We ran r2SCAN meta-GGA on monoclinic SrAgNbO₄ (C2/c) and found that its formation energy per atom is -2.48 eV atom⁻¹. When hexagonal TiMn₆Ge₆ (P6/mmm) is calculated with r2SCAN meta-GGA, the formation energy per atom is -0.22 eV atom⁻¹. When tetragonal LaNiO₂ (P4/mmm) is calculated with GGA-PBE, the formation energy per atom is -2.15 eV atom⁻¹. We ran r²SCAN+rVV10 on tetragonal GaSnBi (I4mm) and found that its formation energy per atom is 0.18 eV atom⁻¹.